First-principles data

crystal; symmetry; method; unscreened plasma energy averaged over polarisation directions [eV]; directionally averaged resistivity–mean free path product [10⁻¹⁶ Ω m²]
In3Zn; Pm-3m; PBEsol; 10.57; 7.099